DFT results

DFT (PBEsol) run on TiMoVC2 (space group R3m) finished: unit-cell volume (hexagonal axes, Z = 3) = 163.4 Å³
DFT (LDA) run on chalcopyrite AgAlS2 (space group I-42d) finished: unit-cell volume = 322.3 Å³, number of formula units Z = 4
r²SCAN+rVV10 run on Cs2LiHgBr5 (space group Cmc21) finished: unit cell volume (Z = 4) = 1279 Å³
DFT (PBEsol) run on Ta4Nb4MnFe (space group Cmmm) (remark: doubtful: it relaxed to a cell whose proportions differ from the given one's by over 8%) finished: unit cell volume (Z = 2) = 320.2 Å³
DFT (r2SCAN) run on YPt7Si6 (space group R-3m, rhombohedral) finished: conventional cell volume (hexagonal axes) = 743.0 Å³, number of atoms in the cell = 42, volume per atom = 17.69 Å³
vdW-DF2 run on Au2Ni3AgIn2 (space group C222, orthorhombic) finished: volume of the unit cell = 284.3 Å³, number of atoms in the cell = 16
r²SCAN+rVV10 run on cesium platinide (space group P6_3/mmc, hexagonal) finished: unit-cell volume = 216.2 Å³, number of atoms in the cell = 6
DFT (LDA) run on HfTi3V2N6 (space group Pmm2, orthorhombic) finished: unit-cell volume (12 atoms) = 111.2 Å³